BaMn2PSb (I4mm) | DFT (PBEsol) | cell volume V (10 atoms): 204.6 Å³
F₂Mg (P6₂22) | DFT (PBEsol) | cell volume V: 197.4 Å³ | number of atoms in the cell: 9
Fe₃Na₃O₁₂Te₂ garnet | r2SCAN+rVV10 | cell volume V: 1944 Å³ | number of formula units Z: 8
ZnC₅PO₃NH₆Cl₂ (P2₁/c) | r2SCAN+D4 | cell volume V (76 atoms): 972.8 Å³